Nb9WO25 [C2, No. 5] by HSE06 => largest principal hole effective mass 28 m_e, valence-band density-of-states effective mass 5.1 m_e, effective valence band density of states (300 K) 2.9e+20 cm^-3